DFT results

formula  space group  functional  result
HfTa2WC4  Cm  vdW-DF2  unit-cell volume (Z = 2) 190.9 Å³
antiperovskite Na3OCl  -  PET-MAD-S 1.6 (machine-learned potential)  unit-cell volume (5 atoms) 88.68 Å³
orthorhombic PbCrO4  -  r2SCAN+rVV10  unit-cell volume (Z = 4) 335.3 Å³
Sr2Zn3Ga5  No. 115  r2SCAN meta-GGA  unit-cell volume (10 atoms) 203.7 Å³